RbBe2MnCl8 in P-1 by r²SCAN+U+rVV10 -> magnetisation μ0M 0.17 T
Mn2Nb3VO12 in Pc by r²SCAN+U -> magnetisation μ0M 0.57 T
CsAgMnCl6 in P312 by r²SCAN+U+rVV10 -> magnetisation μ0M 0.12 T
CrV2O6 in C2/m by r²SCAN+U -> magnetisation μ0M 0.49 T, P(EF) 100 %
copper(II) bisulfate (Cu(HSO4)2) in P2_1/c by r²SCAN -> magnetisation μ0M 0.078 T
Co5Ni5Pt2 in C2/m by r²SCAN -> magnetisation μ0M 1.18 T, P(EF) -51 %
Ti2(SO4)3 in P-1 by r²SCAN+U -> magnetisation μ0M 0.10 T
K3Np3SnS8 in R-3m by r²SCAN+rVV10 -> magnetisation μ0M 0.31 T, P(EF) 69 %
Rb2IrBr4F2 in I4/mmm by r²SCAN+rVV10 -> magnetisation μ0M 0.047 T
NiPd3Zn in C2/m by r²SCAN -> magnetisation μ0M 0.21 T, P(EF) -38 %
EuHfGe2O7 in C2 by r²SCAN -> magnetisation μ0M 0.54 T
CsPb2NiCl8 in P-1 by r²SCAN+U+rVV10 -> magnetisation μ0M 0.037 T, P(EF) 67 %
Mg15Co in P-6m2 by r²SCAN -> magnetisation μ0M 0.053 T, P(EF) -7 %
KEuPd4 in F-43m by r²SCAN -> magnetisation μ0M 0.67 T, P(EF) 67 %
CuIn2SeS3 in P1 by r²SCAN -> magnetisation μ0M 0.062 T, P(EF) -56 %
TlV4O8 in Cm by r²SCAN+U -> magnetisation μ0M 0.39 T
CoRh2TiO6 in R3 by r²SCAN+U -> magnetisation μ0M 0.33 T
Y2Mg3In in Fmmm by r²SCAN -> magnetisation μ0M 0.050 T, P(EF) 7 %
Rb4NaPu3O12 in C2/m by r²SCAN+U -> magnetisation μ0M 0.11 T
Fe2ZnC in R3m by r²SCAN -> magnetisation μ0M 0.87 T, P(EF) -8 %
TaMnFeGa in F-43m by r²SCAN -> magnetisation μ0M 1.02 T, P(EF) 27 %
Ba3SrYb2Re2O12 in Cm by r²SCAN -> magnetisation μ0M 0.081 T, P(EF) 100 %
LiPu2Cl8 in C2/m by r²SCAN+rVV10 -> magnetisation μ0M 0.39 T, P(EF) 100 %
RaNiIO6 in P312 by r²SCAN -> magnetisation μ0M 0.085 T